Calculated properties

GW (G0W0 from PBE) gives Al2PSb (space group P-4m2) (+2.4% uniaxial strain along [110]) a theoretical smallest direct gap of 1.138 eV.
MACE-MPA-0 (machine-learned potential) predicts that Zr$_4$Zn$_3$SnO$_{12}$ (space group Im-3) has a lowest optical phonon at the zone centre (negative if imaginary) of -122.2 cm⁻¹.
r2SCAN+rVV10 gives Mn$_2$LiRbP$_2$ (space group P-3m1) a formation energy of -0.64 eV per atom.
DFT-PBEsol gives CaMg2As2 (space group P-3m1) a formation energy of -0.94 eV per atom.
PET-OMAD-S (machine-learned potential) predicts that Ru$_3$NbAl$_2$ (space group P4/mmm) has a lowest optical phonon at the zone centre (negative if imaginary) of 111.9 cm⁻¹.
DFT-PBE gives Ba3Hg2As4 (space group C2/m) a density of 6.74 g/cm³, an energy above competing phases of -13 meV/atom, a cohesive energy of 2.78 eV/atom and a states at Fermi level of 0.093 per eV per atom.
DFT-r2SCAN predicts that Nd$_3$Si$_2$C$_2$ (space group Cmmm) has a formation energy of -0.56 eV per atom.
DFT-r2SCAN predicts that Cr$_2$NiS$_4$ (space group C2/m) (remark: the magnetic order is undecided) has a net magnetic moment of 0.00 μB per atom.